double perovskite strontium aluminum tantalate was studied in DFT-r2SCAN, where its net magnetic moment per formula unit equals 0.00 μB.
triclinic barium tantalum niobium oxide (Ba2Ta5Nb10O32) (P1, No. 1) was studied in DFT-r2SCAN, where its magnetic moment per formula unit equals 0.00 μB.
Within r2SCAN+U, La5NiFe4O15 (C2/m) is found to have a net magnetic moment per formula unit of 6.0 μB.
Be2I3Br (P21) was studied in r2SCAN+rVV10, where its net magnetic moment equals 0.00 μB per formula unit.
Within r2SCAN+rVV10, monoclinic zinc manganese tungsten sulfide (Zn2MnWS6) (C2, No. 5) is found to have a magnetic moment of 0.00 μB per formula unit.
CsPaO3 (Fd-3m) was studied in DFT-r2SCAN, where its total magnetic moment per formula unit equals 0.00 μB.
Within DFT-r2SCAN, tetragonal CeN2PaSe (I4mm, No. 107) is found to have a net magnetic moment of 1.0 μB per formula unit.
monoclinic bismuth manganese tin oxide (BiMnSnO5) (C2/m, No. 12) was studied in PBE+U (remark: another spin order may be lower), where its net magnetic moment per formula unit equals 2.0 μB.
Within DFT-r2SCAN, hexagonal indium vanadium telluride (InVTe4) (P-6m2, No. 187) (remark: another spin order may be lower) is found to have a net magnetic moment of 1.80 μB per formula unit.
Within DFT-r2SCAN, monoclinic niobium vanadium oxide (Nb3VO10) (C2/m, No. 12) is found to have a magnetic moment per formula unit of 0.00 μB.
trigonal O6RuSrTe (P-31c, No. 163) was studied in SCAN0 (remark: another spin order may be lower), where its total magnetic moment equals 2.00 μB/formula unit.
Within r2SCAN+rVV10, orthorhombic cesium yttrium mercury selenide (CsYHgSe3) (Cmcm, No. 63) is found to have a total magnetic moment of 0.00 μB/formula unit.